First-principles data

formula & symmetry & functional & result \\
\hline
Ag2CuAl intermetallic & P4/mmm & EAM (force field) & unit cell volume (4 atoms) 63.19 Å³ \\
Rb3U3Ge2O13 & P-62c & r2SCAN+U & unit cell volume 709.8 Å³; number of atoms in the cell 42; volume per atom 16.90 Å³ \\
CsTl3Br6 (cesium thallium bromide) & P21/c & r2SCAN+rVV10 & unit cell volume 728.0 Å³; number of formula units Z 2 \\
La4CuGe8 (lanthanum copper germanide) & Pmm2 & r2SCAN meta-GGA & unit cell volume 305.6 Å³; number of formula units Z 1 \\